With r2SCAN, we obtain for MgBeZnSe3 (P3m1, No. 156) a volume of the conventional unit cell of 132.0 Å³ and a number of atoms in the cell of 6.
Calculations on RbLiBeF4 (P6_3, No. 173) with r2SCAN+rVV10 yield a cell volume of 196.8 Å³ and a number of formula units Z of 2.